Computed values

With rev-vdW-DF2, we obtain for Au₂N₂C₂SO (Pm, No. 6) (in the Ag₂N₂C₂SO lattice) a Hill-averaged shear modulus GH of 4.71 GPa, a Young's modulus E in the Hill approximation of 13.01 GPa and a ν (Hill average) of 0.381.

Calculations on Tl3WF6 (C2/m) with r2SCAN+U yield a spontaneous magnetization of 0.18 T.